Within HSE06, an Y-for-Hf substitution paired with a F-for-O substitution in ordered Hf0.5Zr0.5O2 (Pc) (ordered alloy) is found to have a (+1/0) charge transition level above the VBM of 0.42 eV, a (+1/0) charge transition level below the CBM of 5.16 eV, a (0/-2) charge transition level above the VBM of 5.35 eV and a (0/-2) charge transition level below the CBM of 0.23 eV.
orthorhombic IrMo5Nb6 (Immm) was studied in r²SCAN, where its E_form equals -0.24 eV per atom.
Negative charge carriers (e⁻) in cubic F6GaY (Fm-3m) was studied in HSE06+SOC, where its highest power factor normalised by the relaxation time at 300 K equals 3.2 ×10¹⁰ W/(m K² s), its highest power factor normalised by the relaxation time at 600 K equals 9.0 ×10¹⁰ W/(m K² s) and its highest power factor normalised by the relaxation time at 900 K equals 16 ×10¹⁰ W/(m K² s).
A (10-1)-oriented surface of monoclinic Cr3NaO8 (C2/m) (terminated by 2 O over 2 O and Cr, from the bulk band edges) was studied in HSE06, where its surface electron affinity χ equals 5.24 eV.
Within Boltzmann equation in the hybrid HSE06, tetragonal HfNbO4 (I41md) is found to have a ratio of coherences' conductivity κC to total lattice thermal conductivity at 300 K (Boltzmann equation, HSE06) of 5.12 % and an average phonon linewidth as a percentage of frequency at 300 K from a BTE calculation at the HSE06 level of 1.94 %.
Within r²SCAN, orthorhombic CuHf2LaP4 (Cmcm) is found to have a stiffness matrix element C11 of 219 GPa, a stiffness matrix element C12 of 78.1 GPa, a stiffness matrix element C13 of 56.5 GPa, a stiffness matrix element C22 of 176 GPa, a stiffness matrix element C23 of 78.6 GPa and a stiffness matrix element C33 of 175 GPa.
cubic CaMgPt4 (F-43m) was studied in r²SCAN, where its reflectivity at 450 nm equals 57 %, its reflectivity at 550 nm equals 57 %, its reflectivity at 633 nm equals 60 % and its reflectivity at 650 nm equals 60 %.
Within r²SCAN, orthorhombic CuGa4PdY2 (Amm2) is found to have a ħω_p,a of 2.7 eV, a plasma energy ħω_p in the b direction of 3.6 eV and a Drude plasma energy ħω_p in the c direction of 3.6 eV.
Within r2SCAN+rVV10, CaO(100) [Fm-3m] grown on Y2Si2O7(110) [C2/m], fit 2 is found to have a work of separation W_sep of 0.915 J m-2, a closest atomic contact across the interface of 2.27 Å and an interfacial dipole shift of -1.67 eV.
Within r²SCAN, monoclinic NaO2Pu (C2/c) is found to have an E_form of -2.73 eV per atom.
Zr5Al3C(10-10) [P63/mcm] grown on AgScO2(0001) [R-3m] was studied in r2SCAN+rVV10 (remark: this method failed a lab check: work of separation), where its work of separation W_sep equals 3.18 J m-2.
Nb(110) [Im-3m] grown on CaZrO3(001) [Pnma] was studied in r2SCAN+rVV10, where its closest atomic contact across the interface equals 2.19 Å and its interfacial dipole shift equals 2.33 eV.
monoclinic CuO4SnZn2 (P2/m) was studied in MACE-MPA-0 (machine-learned potential), where its frequency of the lowest Γ-point optical mode (negative values denote imaginary frequencies) equals -76.10 cm⁻¹.
Ba2Si3O8 (P21) was studied in r²SCAN, where its √⟨u_a²⟩ of O at 298 K equals 0.114 Å, its RMS atomic displacement (O, b axis, 298 K) equals 0.109 Å and its u_rms of O along c at 298 K equals 0.104 Å.
A (10-10)-oriented surface of hexagonal CuMg3PtRhY3 (P-6) (terminated by a half layer of Mg over Pt) was studied in r²SCAN, where its work function equals 3.51 eV.
Within HSE06+SOC, negative charge carriers (e⁻) in α-zirconium nitride iodide is found to have a highest power factor normalised by the relaxation time at 300 K of 6.2 ×10¹⁰ W/(m K² s), a highest power factor normalised by the relaxation time at 600 K of 12 ×10¹⁰ W/(m K² s) and a highest power factor normalised by the relaxation time at 900 K of 17 ×10¹⁰ W/(m K² s).